Computed values

When PdPt3Se8 (R-3, #148) ((0001) plane strained biaxially by +0.8%) is calculated with optB88-vdW, the density of states within about 0.4 eV of the Fermi level is 0.630 states/eV per atom.

When Mn2Pt9Ga (P4/mmm, #123) is calculated with r²SCAN, the net magnetic moment is 0.77 μB per atom.

When Ca2MgIr2In3 (Cm) is calculated with r²SCAN, the mean Bader basin volume (Ca) is 14.4 Å³, the mean Bader basin volume (Mg) is 8.3 Å³, the mean Bader basin volume (Ir) is 32.1 Å³ and the mean Bader basin volume (In) is 25.7 Å³.

We ran r²SCAN with HSE06 band edges on the O self-interstitial in Bi2MgO4 (C2/m, #12) and found that its emission width at 300 K (electron capture at charge -1) is 0.54 eV.

We ran HSE on Cu2GeTe2Se (Cmc21, #36) and found that its calculated band gap is 0.43 eV.

We ran LAK on CaWO4 (I41/amd, #141) and found that its calculated band gap is 4.94 eV.

We ran r²SCAN shifted to the HSE06 gap on Na6ZnO4 (P63mc, #186) and found that its refractive index at long wavelengths is 1.69, its electronic permittivity is 2.85, its refractive index at 589 nm is 1.75, its birefringence at long wavelengths is 0.023, its birefringence at 589 nm is 0.028 and its Abbe number is 14.

When Tb(SeO3)Cl (Pnma, #62) is calculated with r²SCAN (remark: without LO-TO splitting), the highest zone-center phonon frequency is 876 cm⁻¹.